With PBEsol+DMFT, we obtain for Ir$_2$Co$_5$ [R$\bar{3}$m] (remark: doubtful: differences from other cells or methods may come from unequal k-meshes, smearings or other settings) a largest lasting magnetic moment of any d shell in the paramagnetic regime of 0.792 μ_B, a largest equal-time local magnetic moment of any d shell of 1.631 μ_B and a quasiparticle mass renormalisation of 1.950.
Calculations on Co$_3$Pt$_4$Cu$_5$ [P3m1] (uniaxially strained by -1.5% along [11$\bar{2}$0]) with PBEsol+DMFT yield a largest lasting magnetic moment of any d shell in the paramagnetic regime of 1.365 μ_B, a largest equal-time local magnetic moment of any d shell of 1.824 μ_B and a quasiparticle mass renormalisation of 2.486.
With PBEsol+DMFT, we obtain for NbMnNi$_2$ [I4/mmm] (lattice parameters set to MoMnNi$_2$ values) a largest lasting magnetic moment of any d shell in the paramagnetic regime of 1.911 μ_B and a largest equal-time local magnetic moment of any d shell of 2.609 μ_B.
With PBEsol+DMFT, we obtain for YTiGe [P4/nmm] a largest lasting magnetic moment of any d shell in the paramagnetic regime of 0.345 μ_B, a largest equal-time local magnetic moment of any d shell of 1.664 μ_B and a quasiparticle mass renormalisation of 1.236.
With PBEsol+DMFT, we obtain for RhNiP [P$\bar{6}$2m] a largest lasting magnetic moment of any d shell in the paramagnetic regime of 0.047 μ_B, a largest equal-time local magnetic moment of any d shell of 1.180 μ_B and a quasiparticle mass renormalisation of 1.142.
With PBEsol+DMFT, we obtain for the (001) surface of Pd5Ni4 [Immm] (10.8 Å film) a largest lasting magnetic moment of any d shell in the paramagnetic regime of 0.956 μ_B and a largest equal-time local magnetic moment of any d shell of 1.056 μ_B.
With PBEsol+DMFT, we obtain for LiRuCl$_6$ [P$\bar{1}$] a largest lasting magnetic moment of any d shell in the paramagnetic regime of 2.274 μ_B and a largest equal-time local magnetic moment of any d shell of 2.628 μ_B.
With PBEsol+DMFT, we obtain for Co substituting for Cr in Cr2InS4 [I41/amd] (1 in 8) a largest lasting magnetic moment of any d shell in the paramagnetic regime of 3.214 μ_B and a largest equal-time local magnetic moment of any d shell of 3.436 μ_B.
Calculations on Ti$_3$Co$_2$Au$_3$ [P$\bar{6}$2m] (2 GPa) with PBEsol+DMFT yield a largest lasting magnetic moment of any d shell in the paramagnetic regime of 0.137 μ_B, a largest equal-time local magnetic moment of any d shell of 1.631 μ_B and a quasiparticle mass renormalisation of 1.219.
Calculations on the (11-20) surface of Co2PtNiCu4 [P3m1] (3.8 Å film) with PBEsol+DMFT yield a largest lasting magnetic moment of any d shell in the paramagnetic regime of 1.791 μ_B and a largest equal-time local magnetic moment of any d shell of 1.917 μ_B.
Calculations on CrNiAl$_2$ [P4/mmm] with PBEsol+DMFT yield a largest lasting magnetic moment of any d shell in the paramagnetic regime of 2.402 μ_B and a largest equal-time local magnetic moment of any d shell of 2.947 μ_B.
With PBEsol+DMFT, we obtain for FeCoPb [P6$_3$/mmc] a largest lasting magnetic moment of any d shell in the paramagnetic regime of 2.502 μ_B and a largest equal-time local magnetic moment of any d shell of 2.695 μ_B.
With PBEsol+DMFT, we obtain for BaIrRh$_2$In$_4$ [R$\bar{3}$m] (under biaxial strain of +3% in the (11$\bar{2}$0) plane) a largest lasting magnetic moment of any d shell in the paramagnetic regime of 0.055 μ_B, a largest equal-time local magnetic moment of any d shell of 1.143 μ_B and a quasiparticle mass renormalisation of 1.060.
With PBEsol+DMFT, we obtain for VCd$_3$ [Pm$\bar{3}$m] (uniaxial [110] strain of -1.5%, laterally clamped) (remark: not the ground state) a largest lasting magnetic moment of any d shell in the paramagnetic regime of 3.833 μ_B and a largest equal-time local magnetic moment of any d shell of 3.984 μ_B.
With PBEsol+DMFT, we obtain for NbAs [I4$_1$md] a largest lasting magnetic moment of any d shell in the paramagnetic regime of 0.107 μ_B, a largest equal-time local magnetic moment of any d shell of 1.731 μ_B and a quasiparticle mass renormalisation of 1.093.
Calculations on CaMn$_2$O$_3$ [Cmmm] with PBEsol+DMFT yield a largest lasting magnetic moment of any d shell in the paramagnetic regime of 4.714 μ_B and a largest equal-time local magnetic moment of any d shell of 4.743 μ_B.
With PBEsol+DMFT, we obtain for HfTiAu2 [C2/m] (+2.4% uniaxial strain along [100]) a largest lasting magnetic moment of any d shell in the paramagnetic regime of 0.915 μ_B, a largest equal-time local magnetic moment of any d shell of 1.827 μ_B and a quasiparticle mass renormalisation of 1.807.
With PBEsol+DMFT, we obtain for BaCo$_2$F$_6$ [P$\bar{3}$1m] (uniaxial [11$\bar{2}$0] strain of +2.4%, laterally clamped) a largest lasting magnetic moment of any d shell in the paramagnetic regime of 2.935 μ_B and a largest equal-time local magnetic moment of any d shell of 2.946 μ_B.
With PBEsol+DMFT, we obtain for V$_6$W [P$\bar{1}$] a largest lasting magnetic moment of any d shell in the paramagnetic regime of 0.327 μ_B, a largest equal-time local magnetic moment of any d shell of 1.905 μ_B and a quasiparticle mass renormalisation of 1.312.
Calculations on the VWFe$_2$ (110) surface [P4/mmm] (t$_{film}$ = 5.8 Å) with PBEsol+DMFT yield a largest lasting magnetic moment of any d shell in the paramagnetic regime of 0.468 μ_B, a largest equal-time local magnetic moment of any d shell of 1.955 μ_B and a quasiparticle mass renormalisation of 1.517.
Calculations on Al4Pt2CoTa [P4/mmm, tetragonal] (on the lattice of TaCoNi2Al4) with PBEsol+DMFT yield a largest lasting magnetic moment of any d shell in the paramagnetic regime of 0.264 μ_B, a largest equal-time local magnetic moment of any d shell of 1.404 μ_B and a quasiparticle mass renormalisation of 1.286.
Calculations on Pd$_3$Al$_2$Sn$_3$ [R$\bar{3}$m] with PBEsol+DMFT yield a largest lasting magnetic moment of any d shell in the paramagnetic regime of 0.013 μ_B, a largest equal-time local magnetic moment of any d shell of 0.676 μ_B and a quasiparticle mass renormalisation of 1.008.
Calculations on SrLaTi$_2$O$_6$ [I$\bar{4}$2m] with PBEsol+DMFT yield a largest lasting magnetic moment of any d shell in the paramagnetic regime of 0.194 μ_B and a largest equal-time local magnetic moment of any d shell of 1.263 μ_B.
With PBEsol+DMFT, we obtain for PdCo$_4$ [I4/m] a largest lasting magnetic moment of any d shell in the paramagnetic regime of 0.962 μ_B, a largest equal-time local magnetic moment of any d shell of 1.676 μ_B and a quasiparticle mass renormalisation of 2.558.
Calculations on Ir$_2$Ni [C2/m] with PBEsol+DMFT yield a largest lasting magnetic moment of any d shell in the paramagnetic regime of 0.188 μ_B, a largest equal-time local magnetic moment of any d shell of 1.069 μ_B and a quasiparticle mass renormalisation of 1.244.
Calculations on Ta$_2$MnPt$_9$ [P4/mmm] with PBEsol+DMFT yield a largest lasting magnetic moment of any d shell in the paramagnetic regime of 4.134 μ_B and a largest equal-time local magnetic moment of any d shell of 4.207 μ_B.
With PBEsol+DMFT, we obtain for Y$_2$Rh [R$\bar{3}$m] (lattice parameters set to La$_2$Rh values) a largest lasting magnetic moment of any d shell in the paramagnetic regime of 0.031 μ_B, a largest equal-time local magnetic moment of any d shell of 1.155 μ_B and a quasiparticle mass renormalisation of 1.005.
With PBEsol+DMFT, we obtain for a neutral Ar interstitial defect ($\mathrm{Ar_{i}}$) in GdMnGe$_2$O$_7$ [Cmme] (44-atom host supercell) a largest lasting magnetic moment of any d shell in the paramagnetic regime of 3.910 μ_B and a largest equal-time local magnetic moment of any d shell of 3.987 μ_B.
Calculations on L12 Fe$_3$Ge (under biaxial strain of +2% in the (001) plane) with PBEsol+DMFT yield a largest lasting magnetic moment of any d shell in the paramagnetic regime of 2.005 μ_B and a largest equal-time local magnetic moment of any d shell of 2.429 μ_B.
With PBEsol+DMFT, we obtain for Ti$_2$Al$_2$C$_3$ [C2/m] (lattice parameters set to Hf$_2$Al$_2$C$_3$ values) a largest lasting magnetic moment of any d shell in the paramagnetic regime of 0.102 μ_B, a largest equal-time local magnetic moment of any d shell of 1.513 μ_B and a quasiparticle mass renormalisation of 1.105.
With PBEsol+DMFT, we obtain for Mn$_2$NiMg$_3$ [P4/mmm] (lattice parameters set to Mn$_2$NiAl$_3$ values) a largest lasting magnetic moment of any d shell in the paramagnetic regime of 2.727 μ_B and a largest equal-time local magnetic moment of any d shell of 3.020 μ_B.
With PBEsol+DMFT, we obtain for MoMnTe$_4$ [P$\bar{3}$m1] a largest lasting magnetic moment of any d shell in the paramagnetic regime of 3.116 μ_B and a largest equal-time local magnetic moment of any d shell of 3.350 μ_B.